When NbIn2O3 (#14) is calculated with r²SCAN, the density is 6.15 g/cm³, the cohesive energy is 5.22 eV/atom and the states at Fermi level is 0.09 per eV per atom.
When CoBaO2 (#152) is calculated with r²SCAN+U, the density is 5.63 g/cm³ and the energy above competing phases is -2 meV/atom.
We ran r²SCAN+rVV10 on amorphous Ge38Sb24Se38 (remark: a learned potential made the glass) and found that its density is 5.205 g/cm³, its Young's modulus is 32.710 GPa, its mean coordination is 3.037, its mean bond length is 2.573 Å and its formation energy is -0.044 eV/atom.
When monazite-type SrSeO4 is calculated with r²SCAN, the density is 4.38 g/cm³, the energy above competing phases is -141 meV/atom and the cohesive energy is 4.47 eV/atom. When it is measured, the density is 4.23 g/cm³ (monoclinic).
When Co2RuInC (#65) is calculated with GGA-PBEsol, the density is 9.793 g/cm³, the mean distance to the nearest neighbour is 2.090 Å and the mean distance from In to its 12 nearest neighbours is 2.748 Å.
When amorphous Ge38Sb6Te29Se27 is calculated with r²SCAN+rVV10 (remark: a learned potential made the glass), the density is 5.162 g/cm³, the Young's modulus is 26.222 GPa, the mean coordination is 2.833, the mean bond length is 2.590 Å and the formation energy is -0.051 eV/atom.
When MoLiO2 (#166) is calculated with r²SCAN+U, the density is 5.51 g/cm³ and the energy above competing phases is -32 meV/atom.
When amorphous Ta61Zr26N13 is calculated with r²SCAN (remark: a learned potential made the glass), the density is 12.467 g/cm³, the mean coordination is 11.747, the mean bond length is 2.962 Å and the formation energy is -0.215 eV/atom.
When Al4ScY3O12 (#6) is calculated with r²SCAN, the density is 5.09 g/cm³, the energy above competing phases is 35 meV/atom and the cohesive energy is 6.85 eV/atom.
When IrAuIn4 (P4/mmm) is calculated with r²SCAN, the density is 10.49 g/cm³, the energy above competing phases is -18 meV/atom, the cohesive energy is 3.67 eV/atom and the states at Fermi level is 0.46 per eV per atom.
When YAsO4 (#180) is calculated with HSE, the density is 2.764 g/cm³, the mean distance to the nearest neighbour is 1.751 Å, the lattice constant a is 5.967 Å, the lattice constant c is 13.32 Å and the mean distance from As to its 4 nearest neighbours is 1.680 Å. Experiment gives YAsO4 (chernovite, I41/amd) a density of 4.87 g/cm³.
When SnSrO3 (#15) is calculated with r²SCAN (remark: elastically unstable), the density is 5.55 g/cm³. Experimentally, SnSrO3 (orthorhombic, Pnma) has a density of 6.56 g/cm³ (powder, X-ray density).
We ran HSE on CdZnPbHgS4 (#8) and found that its density is 5.761 g/cm³, its mean distance to the nearest neighbour is 2.489 Å, its lattice constant a is 14.40 Å, its lattice constant b is 4.085 Å, its lattice constant c is 7.015 Å and its β of the conventional cell is 94.12 °.
When glassy Ni0.51Ta0.24Zr0.14P0.11 is calculated with r²SCAN (remark: a learned potential made the glass), the density is 10.531 g/cm³ and the formation energy is -0.387 eV/atom.
We ran r²SCAN+D4 on NbTeSeI2 (#1) and found that its density is 5.63 g/cm³.
When AlLaSiS5 (#14) is calculated with r²SCAN+rVV10, the density is 3.47 g/cm³, the energy above competing phases is 31 meV/atom and the cohesive energy is 5.00 eV/atom.
When ScCoCu2O5 (#7) is calculated with r²SCAN+U, the density is 5.33 g/cm³ and the energy above competing phases is 64 meV/atom.
We ran r²SCAN on Mn2Sr2NaAs3 (#63) and found that its density is 4.54 g/cm³ and its cohesive energy is 3.40 eV/atom.
When Pd3Ge2O5 (C2/m) is calculated with r²SCAN, the density is 8.13 g/cm³, the energy above competing phases is 50 meV/atom, the cohesive energy is 4.58 eV/atom and the states at Fermi level is 0.34 per eV per atom.
We ran r²SCAN on V8TiHf3 (#8) and found that its density is 8.43 g/cm³.
We ran r²SCAN on TaSn (Pmma) and found that its density is 9.41 g/cm³, its energy above competing phases is 92 meV/atom, its cohesive energy is 5.57 eV/atom and its states at Fermi level is 0.69 per eV per atom.
When Cd3Hg2Au2Rh2 (#65) is calculated with GGA-PBEsol, the density is 13.84 g/cm³ and the states at Fermi level is 0.37 per eV per atom.
When Zr7N9 (#162) is calculated with r²SCAN, the density is 5.88 g/cm³, the energy above competing phases is 99 meV/atom, the cohesive energy is 6.90 eV/atom and the states at Fermi level is 0.15 per eV per atom.
We ran r²SCAN on Tl2SnO3 (Pnma) and found that its density is 9.10 g/cm³, its energy above competing phases is -27 meV/atom and its cohesive energy is 3.95 eV/atom.